| crystal | space group | functional | result |
|---|---|---|---|
| C13H13CuN3O3 | P21 | r2SCAN+rVV10 | average QTAIM atomic volume of N 14.1 Å3; average QTAIM atomic volume of H 6.5 Å3; average QTAIM atomic volume of Cu 9.3 Å3; average QTAIM atomic volume of C 10.4 Å3; average QTAIM atomic volume of O 14.5 Å3 |
| klockmannite CuSe | - | r²SCAN | average QTAIM atomic volume of Cu 14.8 Å3; average QTAIM atomic volume of Se 25.0 Å3 |
| yttrium zirconium oxide Y2ZrO5 | Pnma | r²SCAN | average QTAIM atomic volume of Y 11.8 Å3; average QTAIM atomic volume of Zr 9.8 Å3; average QTAIM atomic volume of O 12.2 Å3 |
| cesium thallium silver bromide CsTlAgBr3 | P21/m | r2SCAN+rVV10 | average QTAIM atomic volume of Cs 38.4 Å3; average QTAIM atomic volume of Tl 31.7 Å3; average QTAIM atomic volume of Ag 22.1 Å3; average QTAIM atomic volume of Br 38.5 Å3 |